First-principles data

## intermetallic RhPtZnGa (Pmmm, No. 47)
r2SCAN results
field gradient Vzz (Ga): 2.06 ×10²¹ V/m²
field gradient's asymmetry (Ga): 0.18
quadrupole coupling size (Ga): 8.50 MHz
highest NQR line (Ga): 4.27 MHz